First-principles data

| formula | space group | theory | unit cell volume (hexagonal axes, 18 atoms) [Å³] | volume per atom [Å³] |
|---|---|---|---|---|
| GaGeSe | R-3m, no. 166 | r2SCAN+rVV10 | 433.3 | 24.07 |